Computed values

Fe3Co2 in R-3m / r²SCAN / unit cell volume (hexagonal axes, 30 atoms) 342.0 Å³